compound & space group & case & functional & remark & result & measured \\
\hline
As$_2$BaSi$_2$ & P4$_2$mc & at 600 K & r²SCAN+rVV10 & - & third- to second-order force ratio F$_3$/F$_2$ in percent at classical thermal displacements 26; four-phonon share of heat-carrying phonon scattering in per cent 13; wave-like tunneling share of κ$_L$ in percent 14 & - \\
CuSe$_2$Zn & R3m & - & r2SCAN meta-GGA & - & modulus of the zinc nuclear quadrupole coupling e²Qq/h 1.75 MHz; Zn NQR frequency ν$_{NQR}$ (highest line) 0.525 MHz & - \\
double perovskite La$_2$O$_6$PtZn & - & Al$_\text{Zn}$ center & DD-RSH-CAM & - & (0/+) thermodynamic transition level above the valence band edge 2.90 eV; (0/+) thermodynamic transition level below the conduction band edge 1.36 eV; (−/0) thermodynamic transition level above the valence band edge 3.20 eV; (−/0) thermodynamic transition level below the conduction band edge 1.06 eV & - \\
(110)-oriented HfP$_3$Y$_2$ surface & I4/mmm & 13.6 Å film & HSE03 & - & density of states within about 0.2 eV of the Fermi energy 0.241 states/eV per atom & - \\
Co$_2$Ge$_2$NbTa & P-4m2 & - & PET-OMat-S (machine-learned potential) & - & atomic volume 15.5 Å3/atom & - \\
Ba$_4$Mo$_3$O$_{12}$Y & Immm & - & r²SCAN+U & - & elastic constant C$_{44}$ 79.0 GPa; elastic constant C$_{55}$ 74.6 GPa; elastic constant C$_{66}$ 71.0 GPa & - \\
Cl$_6$FeK$_2$Na & Fm-3m & - & r²SCAN+U+rVV10 & - & electron DOS mass m$_{de}$ 8.3 m₀; N$_c$ at 300 K 6e+20 per cm³; energy offset of the next same-spin conduction band 0.00 eV; valence-band hole effective mass 2.1 m₀; m*$_{DOS}$,h 3.9 m₀; effective density of states at the valence band edge at 300 K 1.9e+20 per cm³ & - \\
CCaO$_3$ & P-1 & - & r2SCAN meta-GGA & - & elastic constant C$_{11}$ 92.6 GPa; elastic constant C$_{12}$ 72.2 GPa; elastic constant C$_{13}$ 55.6 GPa; elastic constant C$_{22}$ 173 GPa; elastic constant C$_{23}$ 12.6 GPa; elastic constant C$_{33}$ 112 GPa & - \\
Hf$_2$NSn & R3m & Mössbauer hyperfine parameters of 119Sn & r2SCAN meta-GGA & - & Sn Mössbauer shift δ (w.r.t. CaSnO$_3$ or SnO$_2$) 1.95 mm/s; nuclear quadrupole splitting of Sn 2.05 mm/s; V$_{zz}$ at the Sn nucleus -24.8 ×10²¹ V/m²; η$_Q$(Sn) 0.00 & - \\
MgV$_5$ & Cmmm & - & HSE06 hybrid DFT & - & lowest optical phonon frequency at Γ (imaginary shown as negative) 136.2 cm^-1 & - \\
Eu/c-BN(110) Schottky junction & - & - & r²SCAN with HSE06 band edges & this method failed its lab check & electron barrier height 2.60 eV; hole barrier height 3.18 eV & - \\
In$_3$Sc$_4$Si & Pmm2 & - & r2SCAN meta-GGA & - & ρ × λ (worst axis) 26.6 ×10⁻¹⁶ Ω m² & - \\
CrP$_4$Zn$_3$ & P2$_1$/c & - & r²SCAN+rVV10 & - & maximum atomic magnetic moment μ$_{max}$ 2.45 μB; saturation magnetisation μ_0M_s 0.00 T; unsigned degree of spin polarisation at E$_F$ 0.00 %; energetic preference for ferromagnetism over the lowest-lying alternative ordering -57 meV per magnetic atom & - \\
AuCu$_4$Er & F-43m & - & r2SCAN meta-GGA & - & 5d-projected local density of states at the Fermi level per eV per erbium atom 0.97; 3d-projected local density of states at the Fermi level per eV per copper atom 0.18; 5d-projected local density of states at the Fermi level per eV per gold atom 0.039 & - \\
K$_2$O$_6$TaZr & Fm-3m & - & r2SCAN meta-GGA & - & atomic volume 13.7 Å3/atom & - \\
O$_6$PdPtTe & P-31c & - & r2SCAN meta-GGA & - & avg. Bader charge (Pd) 1.23 e; avg. Bader charge (Pt) 1.66 e; avg. Bader charge (Te) 3.31 e; avg. Bader charge (O) -1.03 e & - \\
AlN$_2$Nb$_3$ & P6$_3$/mmc & -3% biaxial strain in the (0001) plane, other dimensions held & HSE06 hybrid DFT & - & calculated band gap E$_g$ 0.00 eV & - \\
InRh$_4$Sc$_5$ & P4/mmm & - & r2SCAN meta-GGA & - & Sc 3d electron count per atom (filled states) 1.8; band center ε_3d − E$_F$ of occupied Sc states -2.57 eV; Rh 4d electron count per atom (filled states) 8.4; band center ε_4d − E$_F$ of occupied Rh states -2.96 eV; In 5s electron count per atom (filled states) 1.2; band center ε_5s − E$_F$ of occupied In states -6.04 eV & - \\
GdRu$_2$ & P6$_3$/mmc & - & r2SCAN meta-GGA & - & elastic constant C$_{11}$ 191 GPa; elastic constant C$_{12}$ 142 GPa; elastic constant C$_{13}$ 142 GPa; elastic constant C$_{33}$ 216 GPa; elastic constant C$_{44}$ 30.9 GPa & - \\
Ru$_2$Sm$_5$ & C2/c & - & r2SCAN meta-GGA & - & V$_{zz}$ at the Ru nucleus 5.69 ×10²¹ V/m²; η$_Q$(Ru) 0.77; modulus of the ruthenium nuclear quadrupole coupling e²Qq/h 63.3 MHz; Ru NQR frequency ν$_{NQR}$ (highest line) 17.4 MHz & - \\
beta-CrPO4 & Cmcm & (112) surface, ending in O over O, from the bulk band edges & r²SCAN+U & - & surface ionization potential (IP) 7.57 eV & - \\
Fe$_2$MnV$_4$ & I4/mmm & - & r2SCAN meta-GGA & - & atomic volume 13.0 Å3/atom & - \\
(100)-oriented InPt$_2$SbSr surface & P2$_1$/m & 9.4 Å film & DFT (PBEsol) & - & γ$_{surf}$ 0.82 J m-2 & - \\
Hg$_8$Mo$_3$O$_{13}$ & P2/c & - & r²SCAN+rVV10 & - & static dielectric constant 15.4 & - \\
Ga$_3$Nb$_5$ & I4/mcm & - & LAK & - & a 10.457 Å; lattice parameter c 5.133 Å & a = 10.306, c = 5.07 Å (W5Si3 type) \\
AlN$_2$Sc & C2/m & - & DFT (PBEsol) & without LO-TO splitting & highest phonon wavenumber at q = 0 (without LO–TO splitting) 699 cm^-1 & - \\
CrO$_{12}$W$_3$ & P1 & - & r2SCAN meta-GGA & - & Cr 3d electron count per atom (filled states) 3.8; centroid of the occupied Cr 3d PDOS (E$_{VBM}$ = 0) -4.14 eV; W 5d electron count per atom (filled states) 3.0; centroid of the occupied W 5d PDOS (E$_{VBM}$ = 0) -4.17 eV; O 2p electron count per atom (filled states) 4.7; centroid of the occupied O 2p PDOS (E$_{VBM}$ = 0) -2.60 eV & - \\
Ba$_3$MgZn & Cmcm & - & r2SCAN meta-GGA & - & elastic constant C$_{11}$ 29.4 GPa; elastic constant C$_{12}$ 7.9 GPa; elastic constant C$_{13}$ 5.3 GPa; elastic constant C$_{22}$ 22.3 GPa; elastic constant C$_{23}$ 7.9 GPa; elastic constant C$_{33}$ 29.2 GPa & - \\
crystalline WYC2 on amorphous Al2O3 & - & - & r2SCAN meta-GGA & a learned potential made the glass & metal work function after separation from the dielectric 3.509 eV; work of separation with slabs frozen at the interface geometry 3.176 J m-2 & - \\
Au$_4$InSc & Cmmm & - & r2SCAN meta-GGA & - & density 14.20 g/cc; average distance from each atom to its closest neighbor 2.891 Å; a 5.001 Å; unit-cell edge length b 8.900 Å; lattice parameter c 4.982 Å; avg. NN distance at the Sc site (10 neighbors) 2.910 Å & - \\
InPdTi & P6$_3$/mmc & - & MACE-MPA-0 (machine-learned potential) & - & lowest optical phonon frequency at Γ (imaginary shown as negative) 22.88 cm^-1 & - \\
AgLu$_5$O$_{18}$Y$_6$ & Cm & - & r2SCAN meta-GGA & - & net spin moment 0.00 μ_B/atom & - \\